crystal & space group & system & method & remark & result \\
\hline
ZrTiNi & No. 62 & - & r²SCAN & - & B$_0$ 135 GPa \\
Na$_3$LuI$_6$ & No. 146 & - & PET-MAD-S 1.6+D3(BJ) (machine-learned potential) & - & arithmetic mean of the Voigt and Reuss shear moduli 6.98 GPa; VRH Young's modulus 18.35 GPa; C$_{11}$ 23.61 GPa; C$_{12}$ 11.20 GPa; C$_{13}$ 13.32 GPa; C$_{33}$ 26.88 GPa \\
Bi2CrPaO6 & P1 & - & r2SCAN+U & - & computed VBM–CBM gap 1.51 eV \\
Ti$_2$W & No. 139 & - & r²SCAN & - & ε″ (interband, 3 eV) 17; ε″ (interband, 5 eV) 14 \\
Mn$_2$PtO$_6$ & No. 150 & - & r2SCAN+U & - & hull distance 69 meV atom⁻¹; ρ 7.66 g/cm³; formation energy with SOC -1.406 eV/atom \\
amorphous lanthanum hafnium aluminum oxide (La$_{0.41}$Hf$_{0.4}$Al$_{0.19}$O$_{1.7}$) & - & - & r2SCAN+rVV10 & a learned potential made the glass & mass density 6.995 g/cm³; Young's modulus 110.390 GPa; average cation coordination 6.155; mean bond length 2.240 Å; energy of formation from the elements -3.670 eV/atom \\
MgHg$_3$S$_4$ & No. 121 & - & r2SCAN+rVV10 & - & ΔE$_f$ -0.55 eV/atom \\
AgCuIn2Te4 & I-4 & - & r2SCAN+rVV10 & - & high-frequency edge of the phonon DOS 182 cm-1; zone-center wavenumber ν$_{LO}$ of the highest longitudinal mode 182 cm-1; average phonon frequency 110 cm-1; equivalent Debye temperature for the first phonon frequency moment 211 K; largest gap in the phonon spectrum 8 cm-1; zero-point vibrational energy 20.4 meV atom⁻¹ \\
C$_{14}$H$_{10}$IN & No. 9 & - & r2SCAN+rVV10 & - & average partial charge on carbon by Bader partitioning 0.04 e; average partial charge on hydrogen by Bader partitioning 0.06 e; average partial charge on nitrogen by Bader partitioning -1.34 e; average partial charge on iodine by Bader partitioning 0.21 e \\
InS & P-6m2 & electrons & r2SCAN + spin-orbit coupling & - & S at carrier concentration 1e+18 cm⁻³ and T = 900 K -430 uV/K; S at carrier concentration 1e+19 cm⁻³ and T = 900 K -240 uV/K; S at carrier concentration 1e+20 cm⁻³ and T = 900 K -106 uV/K \\
CrV2Te6 & C2/m & - & r2SCAN+rVV10 & - & modulus of rigidity (G) 14.5 GPa; Young's modulus 38.2 GPa; Poisson coefficient 0.32; ρ 6.41 g/cm³; bulk modulus under hydrostatic loading 33.5 GPa; A^U 1.4 \\
Na$_3$SiTe$_3$ & No. 14 & - & r2SCAN+rVV10 & - & average Bader volume of Na 10.9 Å3; average Bader volume of Si 15.9 Å3; average Bader volume of Te 54.7 Å3 \\
BaMg$_2$Cu(0 4 1) surface & No. 63 & - & r²SCAN & - & work function φ 2.85 eV \\
La2MgNiO6 & R-3 & - & r²SCAN & - & ρ 6.66 g/cm³; E$_{compound}$ − E$_{competing}$ phases -45 meV atom⁻¹; E$_{coh}$ 5.95 eV/atom \\
SrMg$_2$Sb$_2$ & No. 164 & Sr self-interstitial, growth conditions most conducive to defect formation & r2SCAN+rVV10 with HSE06 band edges & further charges may be stable & defect formation energy of the +2 charge state for E$_F$ at the valence band edge -0.28 eV; defect formation energy of the +1 charge state for E$_F$ at the valence band edge 1.12 eV; defect formation energy of the 0 charge state for E$_F$ at the valence band edge 2.60 eV \\
CaFeZrNbO$_7$ & No. 9 & - & r2SCAN+U & - & hull distance 21 meV atom⁻¹; ρ 4.89 g/cm³ \\
Al$_2$O(1 1 3) surface & No. 69 & - & r2SCAN+rVV10 & - & surface energy 0.56 J/m2 \\
Cs$_3$Rb$_2$H$_5$ & No. 12 & - & r2SCAN+rVV10 & - & energy spacing of the two uppermost valence bands 0.16 eV \\
Ca$_5$Zn$_2$Bi & No. 140 & - & r²SCAN & metallic, and in good metals electrons carry most of the heat & bulk-to-shear modulus ratio 2.16; v$_l$ 3.69 km/s; transverse wave speed c$_T$ 1.97 km/s; mean sound velocity v$_m$ 2.21 km/s; Debye temperature 211 K; κ$_{ph}$,min 0.44 W/m·K \\
RbScBr3 & P63/mmc & - & r2SCAN+rVV10 & - & cell volume per atom 30.9 Å^3/atom \\
Ba$_2$Mg$_5$Ga$_3$ & No. 72 & - & r²SCAN & - & Ba 5d projected DOS at the Fermi level (states/eV per Ba atom) 0.91; Ga 4s projected DOS at the Fermi level (states/eV per Ga atom) 0.031; Ga 4p projected DOS at the Fermi level (states/eV per Ga atom) 1.02 \\
K2SeBr6 & P4/mnc & interstitial H, in the growth that favours it most & r2SCAN+rVV10 with HSE06 band edges & - & defect formation energy of the +1 charge state for E$_F$ at the valence band edge -0.28 eV; defect formation energy of the 0 charge state for E$_F$ at the valence band edge 1.07 eV; defect formation energy of the -1 charge state for E$_F$ at the valence band edge 2.91 eV \\
NaErSe$_2$ & No. 166 & - & r2SCAN shifted to the HSE06 gap & - & n$_o$(589 nm) 2.52; index of refraction for c-polarized light (589 nm) 2.35 \\
Rb$_4$KF$_6$ & No. 167 & - & r²SCAN & - & F 2p projected DOS at the Fermi level (states/eV per F atom) 1.92 \\
Y$_3$As$_2$Te & No. 164 & - & r2SCAN, from the Fermi surface & - & mean plasma frequency 3.40 eV \\
WMo$_2$Cr(1 1 0) surface & No. 123 & 4.3 Å slab & r²SCAN & - & work function φ 4.56 eV \\
LiLa$_2$ScS$_5$ & No. 36 & - & r²SCAN & - & lithium electric field gradient (V$_{zz}$) 0.195 ×10²¹ V/m²; lithium electric field gradient (EFG) asymmetry parameter 0.10; Li NQCC (absolute value) 0.189 MHz; highest Li NQR frequency 0.094 MHz; scandium electric field gradient (V$_{zz}$) -3.15 ×10²¹ V/m²; scandium electric field gradient (EFG) asymmetry parameter 0.44 \\
ZnInAlTe$_3$Se(0 0 1) surface & No. 1 & terminated by a half-occupied layer of In over 2 Te, from the bulk band edges & HSE & - & VBM depth below vacuum 5.30 eV \\
Ir2GeSi & P21/c & - & r²SCAN & - & average Bader volume of Ir 19.0 Å3; average Bader volume of Ge 13.0 Å3; average Bader volume of Si 8.5 Å3 \\
Mn$_2$GeSe$_5$ & No. 2 & - & r2SCAN+rVV10 & - & largest local moment 3.81 Bohr magnetons; magnetization 0.00 T; energetic preference for ferromagnetism over the lowest-lying alternative ordering -3 meV per magnetic atom \\
KGaW2O8 & P-3m1 & - & r2SCAN + spin-orbit coupling & - & r²SCAN energy gap with spin-orbit interaction 5.15 eV \\
MgCd$_2$Se$_2$S & No. 36 & N substituting for Se & HSE & further charges may be stable & acceptor ionization energy (-/0) 0.51 eV; transition level ε(-/0) measured down from the CBM 1.95 eV \\